compound & space group & functional & μ₀M (noncollinearity allowed) [T] & ΔE = E(FM) − E(lowest order, noncollinear included) [meV per magnetic atom] \\
\hline
orthorhombic YMnB$_{2}$ & Pnma & r2SCAN meta-GGA & 0.00 & 41 \\